Computed values

[r2SCAN+rVV10] KZnPuTe3 (#63): effective electron mass in the c direction = 1.8 m0, electron effective mass along [100] = 6.7 m0
[r²SCAN] LiAu3In (Cm): crystallographic density D_x = 13.60 g cm⁻³, energy above the convex hull of competing phases = 9 meV per atom, cohesive energy E_c = 3.22 eV atom⁻¹, Fermi-level density of states = 0.25 per eV per atom
[r²SCAN] lanthanum yttrium oxide (#73): electron occupation of the 5d subshell per lanthanum atom = 1.2, La 5d-band center vs. VBM (occupied states) = -1.86 eV, electron occupation of the 4f subshell per lanthanum atom = 0.2, La 4f-band center vs. VBM (occupied states) = -0.89 eV, electron occupation of the 4d subshell per yttrium atom = 1.2, Y 4d-band center vs. VBM (occupied states) = -1.77 eV
[r²SCAN] Al6N5As (#146): E_form = -1.3 eV atom⁻¹
[r²SCAN] VRh4Pt (Cmmm): shear modulus of elasticity = 152 GPa, Young's modulus = 386 GPa, Poisson ratio = 0.27, crystallographic density D_x = 13.2 g cm⁻³, bulk modulus B = 276 GPa, universal anisotropic index = 0.39
[r2SCAN+U+rVV10] In2Cr3F8(001) (#2), outermost layer In, subsurface F, from the bulk band edges: surface ionisation energy = 4.6 eV
[r²SCAN] ZnIn6Ga3 (#14): density of states at the Fermi energy = 0.36 per eV per atom
[r²SCAN] AgV3O8 (#164): electric field gradient (EFG) V_zz at silver nuclei = -5.25 ×10²¹ V/m², EFG asymmetry parameter η at the Ag site = 0.00
[r²SCAN] Na2Zn3F8 (C2/m): average volume per atom = 13 Å^3/atom
[r2SCAN+rVV10] Sr2GaAsTe5 (#36): average net Bader charge per Sr atom = 1.48 e, average net Bader charge per Ga atom = 0.68 e, average net Bader charge per As atom = 0.27 e, average net Bader charge per Te atom = -0.78 e
[r²SCAN] BaSb2B2O7 (R32), (10-14) surface: surface formation energy = 0.5 J m-2
[r2SCAN+rVV10] Ti2GaN (0001)/TiSi2 (010) (Cmcm) interface: work of separation W_sep = 5.24 J m-2, shortest nearest-neighbour distance across the interface = 2.56 Å, work function of Ti2GaN minus that of TiSi2 = -0.45 eV
[r2SCAN+rVV10] PdSnTe2 (I-42d): crystallographic density D_x = 7.93 g cm⁻³, energy above the convex hull of competing phases = 206 meV per atom, cohesive energy E_c = 3.37 eV atom⁻¹, Fermi-level density of states = 0.24 per eV per atom
[r²SCAN] ScW5Mo6 (#71): mean atoms-in-molecules (AIM) basin volume for Sc = 9.6 Å^3, mean atoms-in-molecules (AIM) basin volume for W = 17.2 Å^3, mean atoms-in-molecules (AIM) basin volume for Mo = 16.0 Å^3
[r²SCAN] Zr10Si3Sb3 (#189), O at an interstitial site (O_i): binding energy E_b of one inserted O atom = 5.57 eV, V(host + one O atom) − V(host) = -6.0 Å^3
[r²SCAN] RbSb(CO3)2 (#15), 121Sb Mössbauer spectroscopy: Sb isomer shift relative to InSb = -7.71 mm/s, quadrupolar coupling constant at the Sb nucleus = 12.98 mm/s, electric field gradient (EFG) V_zz at antimony nuclei = -29.6 ×10²¹ V/m², EFG asymmetry parameter η at the Sb site = 0.51
[HSE06 on a learned potential's paths] GaAlSb2 (P-4m2), Al migration by the vacancy mechanism, charge: 3, path: the easiest: diffusion energy barrier = 1.77 eV
[r²SCAN] Ba3Au2Al7 (#166): imaginary part of the dielectric constant due to interband transitions at 0.5 eV = 67, imaginary part of the dielectric constant due to interband transitions at 0.75 eV = 54, imaginary part of the dielectric constant due to interband transitions at 1 eV = 40, imaginary part of the dielectric constant due to interband transitions at 1.25 eV = 28, imaginary part of the dielectric constant due to interband transitions at 1.5 eV = 23, imaginary part of the dielectric constant due to interband transitions at 2 eV = 18
[MACE-MPA-0 (machine-learned potential)] CsAlS2 (#15), ε_[010] = +2.4%, uniaxial: average volume per atom = 33 Å^3/atom
[r2SCAN with HSE06 band edges] xenotime yttrium orthophosphate (#141), Y-site Ni (Ni_Y): (2-/3-) defect level above the top of the valence band = 7.22 eV, (2-/3-) defect level below the bottom of the conduction band = 0.60 eV
[r2SCAN + SOC] Rb2TeSe2 (#36), hole carriers (remark: The undoped crystal's own electrons and holes change the coefficient by 10 μV/K or more up to 10¹⁹ per cm³ at 900 K, and the second set's often at heavier doping and lower temperature too. Those values hang on the gap, and on giving electrons and holes the same relaxation time. r2SCAN usually makes a gap too narrow. HSE06 gives these bands a gap of 1.41 eV): (PF/τ)_max (300 K) = 8.9 ×10¹⁰ W/(m K² s), (PF/τ)_max (600 K) = 17 ×10¹⁰ W/(m K² s), (PF/τ)_max (900 K) = 21 ×10¹⁰ W/(m K² s)
[r²SCAN] CaPd2Bi (Pmmn): Fermi-level DOS projected onto Ca 3d orbitals (per eV per Ca atom) = 0.30, Fermi-level DOS projected onto Pd 4d orbitals (per eV per Pd atom) = 0.32, Fermi-level DOS projected onto Bi 6s orbitals (per eV per Bi atom) = 0.041, Fermi-level DOS projected onto Bi 6p orbitals (per eV per Bi atom) = 0.64
[r2SCAN+rVV10] C10H8N2O8Se2V2 (#2): electron band mass = 13.00 m0
[r²SCAN] La2Pd4Ge3P (#115): ρλ along the worst axis = 30.2 ×10⁻¹⁶ Ω m²